Compound	Symmetry	Method	AFQMC correction to the cohesive energy [eV per atom]
SrSiF6	#166	AFQMC on cohesion (against r2SCAN)	-0.03